Within r²SCAN+rVV10, monoclinic C5H8ClN3 (space group C2/m, monoclinic) is found to have a ΔE_hull of 117 meV/atom, a cohesive energy E_c of 4.54 eV/atom and a calculated density of 1.51 g/cc.
Within r²SCAN, orthorhombic TiAuZnGa (space group Pmmm, orthorhombic) is found to have a modulus of rigidity (G) of 59.7 GPa, a Young's modulus of elasticity of 156 GPa, a Poisson's ratio of 0.30, a calculated density of 10.1 g/cc, a modulus of hydrostatic compression of 132 GPa and an A^U of 0.24.
Within r²SCAN, KPb (space group I41/acd) is found to have a ΔE_f of -0.37 eV/atom.
Within r²SCAN, bixbyite Al2O3 (space group Ia-3, cubic) is found to have a n(Al 3p) per atom summed over filled states of 0.7, a mean energy of the filled aluminum 3p states measured from the valence band edge of -3.57 eV, a n(O 2p) per atom summed over filled states of 5.2 and a mean energy of the filled oxygen 2p states measured from the valence band edge of -2.48 eV.